Simulation summary

## Na2PdIrF8 [P-1]
DFT (r2SCAN) results
volume of the unit cell (12 atoms): 167.5 Å³

## IrZnTeO6 [P-31c]
DFT (r2SCAN) results
unit cell volume: 203.4 Å³
number of atoms in the cell: 18

## SrTe3 [P4/mbm]
PET-OMat-S (machine-learned potential) results
remark: doubtful: the cell's symmetry or starting geometry may have kept it from a lower structure
unit cell volume (Z = 2): 265.5 Å³

## B2 CuSc
vdW-DF-cx results
volume of the conventional unit cell: 33.28 Å³
number of atoms in the cell: 2

## Ti2PbSrO6 [P4mm]
MACE-MPA-0+D3(BJ) (machine-learned potential) results
cell volume (Z = 1): 123.5 Å³

## SnPdNiHf [F-43m]
DFT (r2SCAN) results
unit cell volume (Z = 4): 263.5 Å³

## Os6Ti2Sc6SrBaSb2 [Pmm2]
DFT (r2SCAN) results
unit cell volume: 380.7 Å³
number of formula units Z: 1
volume per atom: 21.15 Å³

## Mo2TaSe6 [Cm]
rev-vdW-DF2 results
cell volume V (Z = 2): 374.0 Å³

## GaAlAsSb [P3m1]
PET-MAD-S 1.6 (machine-learned potential) results
unit cell volume: 103.4 Å³
number of formula units Z: 1

## ZnAgRhY3Mg3 [P-6]
DFT (PBEsol) results
unit cell volume: 194.9 Å³
number of formula units Z: 1

## ZnMg3Se4 [Cm]
HSEsol results
conventional cell volume: 399.5 Å³
number of formula units Z: 2

## Al2InYO6 [Cm]
DFT (r2SCAN) results
unit cell volume: 225.7 Å³
number of atoms in the cell: 20

## Ga2ZnMgBa [F222]
WC results
volume of the unit cell: 461.1 Å³
number of atoms in the cell: 20
volume per atom: 23.06 Å³

## AlAgLiSrSe4 [C2]
DFT (PBEsol) results
cell volume: 377.1 Å³
number of formula units Z: 2
volume per atom: 23.57 Å³

## NbTaK2O6 [P4mm]
DFT (r2SCAN) results
volume of the unit cell: 128.3 Å³
number of atoms in the cell: 10
volume per atom: 12.83 Å³

## Nb2TaAsO10 [P-4]
PET-OMat-S+D3(BJ) (machine-learned potential) results
unit cell volume: 188.8 Å³
number of formula units Z: 1

## CuK2Cl [Cmcm]
PET-MAD-S 1.6 (machine-learned potential) results
unit cell volume (Z = 4): 509.2 Å³

## ZnLa2MnO6 [R-3]
r2SCAN+rVV10 results
volume of the unit cell (hexagonal axes, 30 atoms): 349.9 Å³

## CuZr2 [C2/m]
DFT (r2SCAN) results
volume of the conventional unit cell (Z = 4): 233.8 Å³

## Mo3ReSe8 [Imm2]
rev-vdW-DF2 results
cell volume (24 atoms): 489.8 Å³

## GaSc2N3 [I4/mmm]
PET-MAD-S 1.6 (machine-learned potential) results
unit-cell volume: 129.3 Å³
number of atoms in the cell: 12

## LaHf2Hg3In6 [C2/m]
hybrid DFT (HSE06) results
cell volume V: 554.8 Å³
number of atoms in the cell: 24
volume per atom: 23.12 Å³

## Rh4Fe [C2/m]
DFT (r2SCAN) results
unit cell volume: 135.3 Å³
number of formula units Z: 2
volume per atom: 13.53 Å³

## Ti2PdN [R-3m]
PET-OMat-S (machine-learned potential) results
unit cell volume (hexagonal axes, 12 atoms): 154.7 Å³
volume per atom: 12.89 Å³

## RhH3 [Cmcm]
r2SCAN+rVV10 results
unit cell volume (16 atoms): 115.8 Å³

## SnIn2MgN4 [I-42m]
DFT (r2SCAN) results
cell volume: 236.0 Å³
number of atoms in the cell: 16
volume per atom: 14.75 Å³

## ThFe2Co3 [P6/mmm]
DFT (r2SCAN) results
cell volume V: 88.02 Å³
number of atoms in the cell: 6

## TaRh [P4/mmm]
DFT (PBEsol) results
unit-cell volume (2 atoms): 30.74 Å³

## CaFeN2 [P-1]
DFT (r2SCAN) results
cell volume (Z = 4): 211.7 Å³

## Cd3Te3O8Cl2 [P21212]
r2SCAN+D4 results
unit cell volume: 518.1 Å³
number of formula units Z: 2
volume per atom: 16.19 Å³

## MgCd2S3 [P-3m1]
PET-MAD-S 1.6 (machine-learned potential) results
unit cell volume (6 atoms): 116.3 Å³
volume per atom: 19.39 Å³

## RaSr3Zr4O12 [I4mm]
r2SCAN+rVV10 results
volume of the conventional unit cell: 572.4 Å³
number of formula units Z: 2
volume per atom: 14.31 Å³